With r2SCAN meta-GGA, we obtain for rhombohedral Cu4Zn3Ga2 intermetallic [R-3m, No. 166] a lightness in the CIE L*a*b* color space of 81, a color coordinate a* of 6, a CIELAB yellow-blue coordinate b* of 1 and a chroma (C*ab) of 6. With r²SCAN+U+rVV10, we obtain for rhombohedral sodium lead manganese bromide (Na2PbMnBr6) [R3, No. 146] a volume per atom of 29.6 Å^3/atom. With HSE06 hybrid DFT, we obtain for KMnVF6 [P312] a net spin moment of 0.78 μ_B/atom. Calculations on hexagonal InN(10-10) on a cubic SrTiO3(100) substrate with r²SCAN+rVV10 yield an interfacial work of separation of 1.48 J/m^2, a minimum atom–atom separation across the interface of 1.95 Å and a potential energy step across the interfacial dipole layer of -0.67 eV. Calculations on interstitial Pt in 1T-PtS2 [P-3m1] (in the growth that favours it most) with r²SCAN+rVV10 with HSE06 band edges yield an E_form at the VBM (q = 0) of 2.62 eV, an E_form at the VBM (q = -1) of 3.94 eV and an E_form at the VBM (q = -2) of 5.40 eV. With r2SCAN meta-GGA, we obtain for Au2ZnSn [Pmmn] a plasma energy of 6.80 eV, a Fermi-surface rms average of vF of 10.7 ×10⁵ m/s, an interconnect figure of merit ρλ of 11.7 ×10⁻¹⁶ Ω m², a minimum plasma frequency of 6.11 eV, a maximum plasma frequency of 7.48 eV and a ρλ along the most favorable axis of 10.1 ×10⁻¹⁶ Ω m². With r2SCAN meta-GGA, we obtain for orthorhombic europium yttrium selenide (Eu2Y2Se5) [Pbam, No. 55] (remark: the magnetic order is undecided) a net spin moment of 0.00 μ_B/atom. With r²SCAN+rVV10, we obtain for monoclinic Sn5Se5S [C2/m, No. 12] an elastic modulus c46 of -0.2 GPa.